Simulation summary

PET-OMAD-S (machine-learned potential) predicts that MgCd3Te3Se (R3m) has a lowest optical phonon at the zone centre (negative if imaginary) of 31.16 cm⁻¹.
r²SCAN+U predicts that Ba₂FeO₄ (P2₁/c) (for T = 300 K) has a median free path (heat carriers) of 11 nm, a median speed (heat carriers) of 2.0 km/s and a median lifetime (heat carriers) of 4.4 ps.